First-principles data

With PBEsol, we obtain for RhCu4Al5 (C2/m) a unit cell volume of 276.5 Å³ and a number of atoms in the cell of 20. Calculations on TaAu6Al (P4/mmm) with r2SCAN+D3(BJ) yield a volume of the conventional unit cell of 136.8 Å³ and a number of atoms in the cell of 8. Calculations on GaAl5NAs5 (P3m1) with PBEsol yield a volume of the unit cell of 246.8 Å³ and a number of atoms in the cell of 12. Calculations on RuCoSi (P4/nmm) with LDA (remark: doubtful) yield a cell volume V (6 atoms) of 70.23 Å³ and a volume per atom of 11.71 Å³. With rev-vdW-DF2, we obtain for Ba4Te3SeS4 (Cm) a unit cell volume (24 atoms) of 777.1 Å³. Calculations on PrBS3 (Pna21) with PBE yield a volume of the unit cell (20 atoms) of 420.0 Å³ and a volume per atom of 21.00 Å³. With PBEsol, we obtain for alpha-Zr (P63/mmc) a volume of the unit cell of 44.93 Å³ and a number of atoms in the cell of 2. With PET-MAD-S 1.6 (machine-learned potential), we obtain for K2LiInAs2 (Cmce) a unit-cell volume (48 atoms) of 1280 Å³ and a volume per atom of 26.66 Å³.